At the DFT-r2SCAN level, BiB2O4(OH) [P3_1, no. 144] shows a n(B 2p) per atom summed over filled states of 1.0, a barycentre of the filled part of the B 2p band referenced to the valence band edge Ev of -5.90 eV, a n(O 2p) per atom summed over filled states of 4.9 and a barycentre of the filled part of the O 2p band referenced to the valence band edge Ev of -3.53 eV.
At the DFT-r2SCAN level, KTl2Zn2F7 [I4/mmm] shows a n(K 3p) per atom summed over filled states of 6.0, a barycentre of the filled part of the K 3p band referenced to the valence band edge Ev of -10.90 eV, a n(Tl 6s) per atom summed over filled states of 1.8, a barycentre of the filled part of the Tl 6s band referenced to the valence band edge Ev of -2.20 eV, a n(Tl 6p) per atom summed over filled states of 0.5 and a barycentre of the filled part of the Tl 6p band referenced to the valence band edge Ev of -3.08 eV.